- FePdSe4 (C2/m): r2SCAN+rVV10 minimum iron–selenium bond distance d_min 2.43 Å, minimum palladium–selenium bond distance d_min 2.52 Å
- 4H-S₂Sn, Nb_Sn defect, defect formation energy minimized over growth conditions: r2SCAN+rVV10 with HSE06 band edges formation energy at the VBM for charge state +1 -0.30 eV, formation energy at the VBM for charge state 0 0.92 eV, formation energy at the VBM for charge state -1 2.98 eV
- AgSnAsTe3 (P21/m): r2SCAN+rVV10 crystal density 6.70 g/cm³
- O₄PbZr (I4₁/a): HSE06 theoretical band gap 3.0 eV
- BaFe2Se3 (Pm), (100) surface, ending in Se over Ba, Se and 2 Fe and, on the other side, ending in Se over Ba: r2SCAN+rVV10 avg. surface energy γs 0.38 J/m^2, isotropic part of the mean tensile surface stress -0.1 N/m
- CaIn₈Pd₄ (I4/mmm): r²SCAN E_form -0.5 eV/atom
- In₂SSc₂ (R-3m): r²SCAN per-atom electron population of the occupied Sc(3d) states 2.0, DOS-weighted average of E − EF over occupied Sc 3d states -2.31 eV, per-atom electron population of the occupied In(5s) states 1.2, DOS-weighted average of E − EF over occupied In 5s states -5.11 eV, per-atom electron population of the occupied In(5p) states 2.0, DOS-weighted average of E − EF over occupied In 5p states -2.26 eV
- AuCuLa (P-6m2): r²SCAN (remark: metallic, and in good metals electrons carry most of the heat) K/G 4.27, longitudinal sound velocity 3.31 km s⁻¹, transverse elastic wave velocity vt 1.40 km s⁻¹, vm 1.58 km s⁻¹, TD 167 K, κph,min 0.43 W m-1 K-1